{"formula": "WIr5", "sg": "Amm2", "case": "-1.2% biaxial strain parallel to (100)", "xc": "r2SCAN", "longest W bond length in the first coordination shell [angstrom]": 2.736, "ε⊥ (normal to the (100) plane) [%]": 0.825}